DFT results

Compound & Space group & Case & Method & Remark & Result \\
\hline
Sn$_{2}$Al$_{3}$RuSc$_{3}$ & P$\bar{6}$2m & - & MACE-MPA-0 (machine-learned potential) & - & lowest optical phonon at the zone centre (negative if imaginary) 98.49 cm⁻¹ \\
Ta$_{2}$O$_{9}$Te$_{2}$ & P2$_{1}$/c & Te interstitial ($\mathrm{Te_{i}}$) & r2SCAN with HSE06 band edges & further charges may be stable & transition level above valence band (0/-2) 3.59 eV; transition level below conduction band (0/-2) 1.08 eV; transition level above valence band (-2/-4) 4.01 eV; transition level below conduction band (-2/-4) 0.67 eV \\
half-Heusler PdErSb & - & calculated at 600 K & DFT (r2SCAN) & - & median free path (heat carriers) 15 nm; median speed (heat carriers) 2.1 km/s; median lifetime (heat carriers) 6.8 ps \\
Cu$_{4}$Ba$_{2}$Te$_{4}$O$_{11}$Cl$_{4}$ & P$\bar{1}$ & - & hybrid DFT (HSE06) & - & calculated band gap 2.50 eV \\